First-principles data

* CaMgPtSn [Cmc21]: r2SCAN meta-GGA field gradient Vzz (Ca) 3.40 ×10²¹ V/m², field gradient's asymmetry (Ca) 0.91, quadrupole coupling size (Ca) 3.35 MHz, highest NQR line (Ca) 0.655 MHz, field gradient Vzz (Mg) 1.34 ×10²¹ V/m², field gradient's asymmetry (Mg) 0.05
* AgZnNiF6 [C2/c]: r2SCAN+U field gradient Vzz (Ag) -20.6 ×10²¹ V/m², field gradient's asymmetry (Ag) 0.25, field gradient Vzz (Zn) -5.39 ×10²¹ V/m², field gradient's asymmetry (Zn) 0.33, quadrupole coupling size (Zn) 15.9 MHz, highest NQR line (Zn) 4.68 MHz